{"formula": "GaAl2N3", "sg": "Cm", "case": "(111) face, Ga2AlN3 termination above Al3N3, from the bulk band edges", "xc": "DFT-r2SCAN", "conduction band minimum below the vacuum level [eV]": 2.24}
{"formula": "Ce2NiB10", "sg": "Pbam", "xc": "DFT-r2SCAN", "C_abs/V of a small sphere in water (400–700 nm) [μm²/μm³]": 16, "C_abs/V of a small sphere in water (700–1350 nm) [μm²/μm³]": 6.7}
{"formula": "Ta2Sn", "sg": "I4/mmm", "xc": "r²SCAN+SOC", "calculated Eg [eV]": 0.00}
{"formula": "Pd7SnBi2P2", "sg": "I4/mmm", "xc": "DFT-r2SCAN", "interband ε2 at 3 eV": 9.5, "interband ε2 at 5 eV": 5.2}
{"formula": "K2AgSbO4", "sg": "I-4", "case": "on the lattice of K2NaSbO4", "xc": "DFT-r2SCAN", "mean distance to the closest neighbouring atom [Å]": 2.159, "avg. NN distance at the Ag site (4 neighbors) [Å]": 2.305}
{"formula": "La2CrO6", "sg": "C2/c", "xc": "DFT-r2SCAN", "m*_DOS (electrons) [m_e]": 14, "effective density of states for electrons at T = 300 K [cm⁻³]": 1.3e+21, "energy difference between the first and second conduction bands [eV]": 0.00, "effective mass of holes [m_e]": 4.2, "hole DOS effective mass [m_e]": 11, "effective density of states for holes at T = 300 K [cm⁻³]": 9.4e+20}
{"formula": "Ruddlesden-Popper Ba2SnO4", "case": "+4.5% uniaxial strain along [100], other dimensions held", "xc": "G0W0+BSE", "exciton binding energy (lowest direct state) [eV]": 0.507, "first bright exciton energy EX [eV]": 4.466, "refractive index at 589 nm including excitonic effects": 2.027}
{"formula": "ScRu2IrC", "sg": "P4/mmm", "xc": "DFT-r2SCAN", "Sc-site Vzz [×10²¹ V/m²]": 0.07, "EFG asymmetry parameter η at the Sc site": 0.00, "magnitude of the Sc quadrupole coupling constant [MHz]": 0.374, "highest nuclear quadrupole resonance frequency of scandium [MHz]": 0.080, "Ru-site Vzz [×10²¹ V/m²]": 4.14}
{"formula": "D019 Fe3Ga", "sg": "P63/mmc", "case": "-0.8% biaxial strain in the (10-10) plane", "xc": "PET-OMat-S (machine-learned potential)", "E_strain [meV per atom]": 1.041, "mean in-plane stress σ∥ (positive = tensile) [GPa]": -1.769}
{"formula": "Pd6AgAu", "sg": "P4/mmm", "xc": "DFT-r2SCAN", "incompressibility [GPa]": 166}
{"formula": "ScNiSb(110)/Pr2O2Te(103) heterojunction", "xc": "r²SCAN+rVV10 with HSE06 band edges", "remark": "4f levels left out", "valence band offset of ScNiSb with respect to Pr2O2Te [eV]": 1.35, "conduction band offset of ScNiSb with respect to Pr2O2Te [eV]": -0.537}
{"formula": "HfAuAl", "sg": "F-43m", "xc": "DFT-PBEsol", "me* [m_e]": 0.31}